r2SCAN+rVV10 predicts that C₁₅H₁₆N₂S (space group P1̄, triclinic) has an electron mass (at 11° from [01−1]) of 0.98 m_e, an electron mass (at 21° from [1−1−1]) of 1.9 m_e and an electron mass (at 17° from [111]) of 6.0 m_e.

r2SCAN predicts that MgRhAsO₆ (space group P3̄1c, trigonal) has an electron mass (in the ab plane) of 3.2 m_e.